compound, symmetry, functional, result
cubic AgAuCu₄, F4̄3m, r²SCAN, density of states at the Fermi energy including spin-orbit interaction 0.30 per eV per atom
orthorhombic CuSeTe₂TlZr, Cmcm, r²SCAN+rVV10, density of states at the Fermi energy including spin-orbit interaction 0.012 per eV per atom
tetragonal MgPd₉Sb₂, P4/mmm, r²SCAN, density of states at the Fermi energy including spin-orbit interaction 0.22 per eV per atom
tetragonal AuNiPdSc, I4̄m2, r²SCAN, density of states at the Fermi energy including spin-orbit interaction 0.37 per eV per atom
monoclinic Hf₄S₈Sr, C2/m, r²SCAN+rVV10, density of states at the Fermi energy including spin-orbit interaction 0.33 per eV per atom
orthorhombic Ba₂Ir₃Sn₅, Ibam, r²SCAN, density of states at the Fermi energy including spin-orbit interaction 0.48 per eV per atom
trigonal NbSn₂Ti₃, P3̄m1, r²SCAN, density of states at the Fermi energy including spin-orbit interaction 0.54 per eV per atom
tetragonal Fe₄HfNi₁₅, P4/mmm, r²SCAN, density of states at the Fermi energy including spin-orbit interaction 0.55 per eV per atom; SOC-corrected cohesive energy 4.82 eV/atom